First-principles data

r2SCAN gives InCu [Cmcm, no. 63] a unit-cell volume of 139.8 Å³ and a number of formula units Z of 4. PBE+D3(BJ) predicts that In5PAs4 [R3m, no. 160] has a unit-cell volume (hexagonal axes) of 847.9 Å³ and a number of formula units Z of 3. PBEsol gives Na2TlPS4 [I-42m, no. 121] a unit-cell volume (16 atoms) of 387.2 Å³. PBEsol gives Zn5HgS6 [P3m1, no. 156] a unit-cell volume (12 atoms) of 241.7 Å³. r2SCAN+SOC gives Hf3Nb3Pd2 [Immm] a unit-cell volume of 296.9 Å³ and a number of atoms in the cell of 16. MACE-MPA-0 (machine-learned potential) predicts that C40 VSi2 [P6_422, no. 181] has a unit-cell volume (9 atoms) of 113.6 Å³. r2SCAN predicts that CdZn3Hg2S5Se [Cm, no. 8] has a unit-cell volume of 550.9 Å³, a number of formula units Z of 2 and a volume per atom of 22.96 Å³. r2SCAN gives KAg2GaF6 [P21/c] a unit-cell volume (20 atoms) of 293.4 Å³. optB86b-vdW gives ZrSeS2 [P2_1/m, no. 11] a unit-cell volume of 177.2 Å³ and a number of atoms in the cell of 8. PET-MAD-S 1.6+D3(BJ) (machine-learned potential) gives Cs3AuI2 [I4/mmm, no. 139] a unit-cell volume of 638.5 Å³ and a number of formula units Z of 2. PBEsol gives Pb2CdSnS4 [P2/m, no. 10] a unit-cell volume of 188.9 Å³ and a number of formula units Z of 1. r2SCAN predicts that B20 CoSi [P213] has a unit-cell volume (Z = 4) of 84.20 Å³ and a volume per atom of 10.53 Å³. PBEsol gives BAlN2 [C2, no. 5] a unit-cell volume (Z = 6) of 213.9 Å³ and a volume per atom of 8.912 Å³. r2SCAN predicts that NaLi2Ca6N3Te3 [C2/m, no. 12] has a unit-cell volume (Z = 2) of 628.5 Å³. HSE06 predicts that BaIn4Te7 [Pmn2_1, no. 31] has a unit-cell volume of 948.2 Å³ and a number of atoms in the cell of 24. PET-OMat-S (machine-learned potential) predicts that LuCuAl4Ge2 [R-3m, no. 166] has a unit-cell volume (hexagonal axes, 24 atoms) of 449.4 Å³.